Calculations on BaMnIrP2 [#119] with r2SCAN yield an absolute value of the spin moment μS at the Mn site (SOC included) of 2.96 Bohr magnetons. Calculations on TaAuAl [#194] with PBEsol yield an incompressibility of 184 GPa. Calculations on Cu2ZnCl4 [#111] with revTPSS yield an electron effective mass of 0.34 m_0. Calculations on C15H16O5 [#2] with r2SCAN+SOC yield a spin-splitting energy ΔE (VB) of 0.00 meV, a valence-band spin-splitting coefficient α of 0.00 eV Å, a spin-splitting energy ΔE (CB) of 0.00 meV and a conduction-band spin-splitting coefficient α of 0.00 eV Å. With PBEsol, we obtain for BaTiP2 [#12] a mean atomic volume of 21.7 Å3/atom. With PBEsol, we obtain for a BeCdHgTe3(010) slab [#8] (6.5 Å thick film) a surface electron affinity of 3.76 eV. With G0W0 from r2SCAN (with r2SCAN's spin-orbit coupling added), we obtain for 1T-hafnium(IV) selenide a calculated minimum direct band gap (G0W0+SOC) of 2.12 eV and a calculated energy difference between the lowest direct and fundamental quasiparticle gaps (G₀W₀ including spin–orbit coupling) of 1.06 eV. With r2SCAN+rVV10, we obtain for Ba12Rh5Ag [#12] a minimum barium–rhodium bond distance d_min of 3.03 Å and a minimum barium–silver bond distance d_min of 3.28 Å.